Calculated properties

compound & system & method & remark & result \\
\hline
amorphous Hf$_{33.33}$O$_{66.67}$ & Nb$_{\mathrm{Hf}}$ defect & HSE06 & this method missed its lab check; a learned potential made the glass & σ[ε$_{vert}$(+1→0) − E$_{VBM}$] over sites 0.25 eV; σ[ε$_{vert}$(0→+1) − E$_{VBM}$] over sites 0.17 eV; σ[ε$_{vert}$(0→-1) − E$_{VBM}$] over sites 0.15 eV; σ[ε$_{vert}$(-1→0) − E$_{VBM}$] over sites 0.15 eV \\
glassy InGaZnO$_{4}$ & holes trapped by the film itself & HSE06 & this method missed its lab check; a learned potential made the glass & σ[ε$_{vert}$(+1→0) − E$_{VBM}$] over sites 0.28 eV \\
amorphous Nb2O5 & interstitial B & HSE06 & this method missed its lab check; a learned potential made the glass; only 3 of 6 sites gave a value & σ[ε$_{vert}$(+2→+3) − E$_{VBM}$] over sites 0.10 eV \\
amorphous Ta$_{28.57}$O$_{71.43}$ & Fe$_{\mathrm{i}}$ defect & HSE06 & this method missed its lab check; a learned potential made the glass; only 3 of 6 sites gave a value & σ[ε$_{vert}$(+4→+3) − E$_{VBM}$] over sites 0.16 eV; σ[ε$_{vert}$(0→+1) − E$_{VBM}$] over sites 0.46 eV \\